First-principles data

VInO$_4$-V, vanadium-on-In antisite by DD-RSH-CAM (remark: further charges may be stable) => trap level E$_t$ − E$_v$ (+/2+) 1.64 eV, trap depth E$_c$ − E$_t$ (+/2+) 2.23 eV
Ge$_3$O$_4$ (P4$_2$/mbc, tetragonal), vacancy on the O sublattice, 8g site at (0.33, 0.83, 0.25) by HSE06 hybrid DFT (remark: further charges may be stable) => trap level E$_t$ − E$_v$ (+/2+) 0.69 eV, trap depth E$_c$ − E$_t$ (+/2+) 2.49 eV, trap level E$_t$ − E$_v$ (0/+) 1.23 eV, trap depth E$_c$ − E$_t$ (0/+) 1.94 eV, trap level E$_t$ − E$_v$ (−/0) 2.23 eV, trap depth E$_c$ − E$_t$ (−/0) 0.95 eV
Mg3HgSe4 (Pmn21), V on Mg's site, site 4b at 0.25 0.33 0.5 by HSE06 hybrid DFT => trap level E$_t$ − E$_v$ (0/+) 1.67 eV, trap depth E$_c$ − E$_t$ (0/+) 0.90 eV
Cd2ZnS3 (Imm2), In on Cd's site by DD-RSH-CAM => trap level E$_t$ − E$_v$ (0/+) 2.93 eV, trap depth E$_c$ − E$_t$ (0/+) 0.03 eV